DFT results

crystal & space group & method & result \\
\hline
trigonal ZrAgNaCl$_{6}$ & P$\bar{3}$1c, #163 & r2SCAN + spin-orbit coupling & r2SCAN gap with the coupling 2.71 eV \\
orthorhombic Ti$_{3}$BO & Cmcm, #63 & DFT (r2SCAN) & energy of formation -1.53 eV/atom \\